DFT-r2SCAN gives Ba2TiNbO6 [Fm-3m] a volume of 13.3 Å3/atom.

r2SCAN+rVV10 predicts that SnSiF [P-1, #2] has an enthalpy of formation of -1.32 eV atom⁻¹.

DFT-r2SCAN predicts that a V_{Ti}^× center (site 1 of 2) in Ti6CuAl [P-6m2, #187] (24-atom cell) has a density of electronic states g(E) within roughly 0.4 eV on either side of the Fermi level of 1.265 states/eV per atom.

r2SCAN+rVV10 predicts that ErSCl [Pmmn, #59] (remark: 4f levels left out) has a pressure derivative of the band gap of -62.6 meV/GPa, a calculated dE_g/d ln V of 1.55 eV, a calculated direct band gap deformation potential ∂Eg,dir/∂ln V of 1.41 eV and a bulk modulus under hydrostatic loading of 24.7 GPa.

DFT-r2SCAN predicts that a (110)-oriented LaAuZn3 surface [Cmcm, #63] (Zn termination above 2 Zn) has a work function φ of 3.81 eV.

r2SCAN+rVV10 gives Na2AgCdBr6 [P1, #1] a calculated smallest direct band-gap energy Eg,dir of 0.43 eV.

DFT-r2SCAN gives ScNiRuSi2 [I-4m2] a width of the hyperbolic region of 0.00 eV and an interband ε2 averaged over 800–2500 nm of 32.

PET-OMat-S (machine-learned potential) gives TiIrCu2 [P4/mmm, #123] a min. optical phonon freq. at Γ (imag. as negative) of 120.7 cm-1.

DFT-PBEsol gives SrCaTi2O6 [I-42m, #121] (on the lattice of SrCaHf2O6) a calculated band gap of 1.82 eV.

r2SCAN+rVV10 predicts that Ca3MgSe4 [P4/mmm, #123] has a one-dimensional rms displacement of Ca atoms at 298 K of 0.093 angstrom, a one-dimensional rms displacement of Mg atoms at 298 K of 0.161 angstrom and a one-dimensional rms displacement of Se atoms at 298 K of 0.095 angstrom.

DFT-HSE06 predicts that a vacancy of O next to a vacancy of O in InGaZnO4 [P2/m] (an ordered alloy) (remark: v_O–v_O(+4) may not be converged) has an association energy ((V_{O}–V_{O})^•••• formed from V_{O}^•• + V_{O}^••, positive means attraction) of -0.51 eV.

DD-r2SCANH with spin-orbit coupling gives γ-Zn3(PO4)2 a calculated band gap of 7.79 eV.

r2SCAN+rVV10 predicts that Ba3SrS4 [Cmmm] (at 300 K) has an a-axis lattice thermal conductivity of 5.5 W m-1 K-1, a b-direction phonon thermal conductivity kph of 4.8 W m-1 K-1 and a c-axis phonon thermal conductivity kph of 5.9 W m-1 K-1.

DFT-r2SCAN predicts that Gd4Zr3O12 [P-1, #2] (at 300 K) has a third-order anharmonic force in classically sampled thermal configurations as a percent of the harmonic force of 14, a percentage share of four-phonon interactions in the scattering of heat-conducting phonons of 12 and a coherence contribution to lattice thermal conductivity in percent of 23.

r2SCAN+rVV10 gives SbHCl6 [P-1, #2] a volume of 24.3 Å3/atom.

DFT-r2SCAN gives Sr2MnRh3As4 [P-4m2, #115] an average Bader volume of Sr of 17.7 Å^3, an average Bader volume of Mn of 13.8 Å^3, an average Bader volume of Rh of 19.9 Å^3 and an average Bader volume of As of 20.8 Å^3.